Compound; Symmetry; Theory; Result
BaMnGe2Cl8; P-1; r2SCAN+U+rVV10; "quadrupole coupling size (Mn) 47.1 MHz; highest NQR line (Mn) 13.6 MHz; field gradient Vzz (Ge) -11.3 ×10²¹ V/m²; field gradient's asymmetry (Ge) 0.24; quadrupole coupling size (Ge) 53.7 MHz; highest NQR line (Ge) 8.91 MHz"
NiV2(NH3)2O6; Pnma; r2SCAN+U; "quadrupole coupling size (V) 5.92 MHz; highest NQR line (V) 1.15 MHz"
NaCaPO4; Cmcm; r²SCAN; "quadrupole coupling size (Ca) 1.95 MHz; highest NQR line (Ca) 0.392 MHz; field gradient Vzz (P) -1.36 ×10²¹ V/m²; field gradient's asymmetry (P) 0.85"
Ti9NbAl2; P4/mmm; r²SCAN; "quadrupole coupling size (Al) 1.17 MHz; highest NQR line (Al) 0.351 MHz"
LaPdPt; Imma; r²SCAN; "quadrupole coupling size (Pd) 185 MHz; highest NQR line (Pd) 55.1 MHz"
dysprosium ruthenium germanide (DyRu2Ge2); I4/mmm; r²SCAN; "quadrupole coupling size (Ge) 32.0 MHz; highest NQR line (Ge) 5.34 MHz"
intermetallic Au2ZnBi; P2_1/m; r²SCAN; "quadrupole coupling size (Bi) 181 MHz; highest NQR line (Bi) 30.1 MHz"
zirconium vanadium ruthenium boride (Zr2VRu5B2); P4/mbm; r²SCAN; "quadrupole coupling size (V) 0.577 MHz; highest NQR line (V) 0.124 MHz; field gradient Vzz (B) -0.01 ×10²¹ V/m²"
C15H5NO9Ru3S; P-1; r2SCAN+rVV10; "quadrupole coupling size (S) 13.7 MHz; highest NQR line (S) 7.16 MHz"
Sr2InO3Br; P4/nmm; r2SCAN+rVV10; "quadrupole coupling size (Br) 15.5 MHz; highest NQR line (Br) 7.77 MHz"
rubidium magnesium plutonium chloride (RbMgPuCl6); P-31c; r2SCAN+U; "quadrupole coupling size (Mg) 0.429 MHz; highest NQR line (Mg) 0.124 MHz; field gradient Vzz (Cl) -4.55 ×10²¹ V/m²; field gradient's asymmetry (Cl) 0.38; quadrupole coupling size (Cl) 9.00 MHz; highest NQR line (Cl) 4.61 MHz"
intermetallic CrNi2Pd; P4/mmm; r²SCAN; "quadrupole coupling size (Ni) 2.68 MHz; highest NQR line (Ni) 1.41 MHz; field gradient Vzz (Pd) 1.27 ×10²¹ V/m²; field gradient's asymmetry (Pd) 0.00; quadrupole coupling size (Pd) 20.3 MHz; highest NQR line (Pd) 6.10 MHz"
wöhlerite (Na2Ca4ZrNbSi4O17F); -; r²SCAN; "quadrupole coupling size (Nb) 53.7 MHz; highest NQR line (Nb) 8.77 MHz; field gradient Vzz (F) 1.00 ×10²¹ V/m²; field gradient's asymmetry (F) 0.45"
magnesium silver zinc antimonide (MgAg7Zn2Sb2); Cmmm; r²SCAN; "quadrupole coupling size (Zn) 1.30 MHz; highest NQR line (Zn) 0.352 MHz; field gradient Vzz (Sb) -4.08 ×10²¹ V/m²; field gradient's asymmetry (Sb) 0.28; quadrupole coupling size (Sb) 53.6 MHz; highest NQR line (Sb) 15.8 MHz"
ThRuAsN; P4/nmm; r²SCAN; "quadrupole coupling size (Ru) 48.7 MHz; highest NQR line (Ru) 14.6 MHz; field gradient Vzz (As) -4.92 ×10²¹ V/m²; field gradient's asymmetry (As) 0.00; quadrupole coupling size (As) 37.0 MHz; highest NQR line (As) 18.5 MHz"
BiSc2TeO8; Cmmm; r²SCAN; "quadrupole coupling size (Sc) 14.7 MHz; highest NQR line (Sc) 3.06 MHz; field gradient Vzz (Te) 3.09 ×10²¹ V/m²; field gradient's asymmetry (Te) 0.72"